Calculated properties

Q: What does PBE+D3(BJ) give for a 2D slab of Td-tungsten ditelluride (1L)?
A: The cleaving energy is 0.57 J/m^2.

Q: What does PBE+D3(BJ) give for a 2D slab of rhombohedral GaS (gallium(II) sulfide) (space group R-3m) (1L)?
A: The cleaving energy is 0.30 J/m^2.

Task: estimate the PBE+D3(BJ) result for a 2D slab of rhombohedral bismuth selenide (3 layers thick).
Answer: cleaving energy 0.41 J/m^2

Task: estimate the PBE+D3(BJ) result for a 2D slab of monoclinic WSeS (tungsten sulfoselenide) (space group C2/m) (2 layers thick).
Answer: cleaving energy 0.57 J/m^2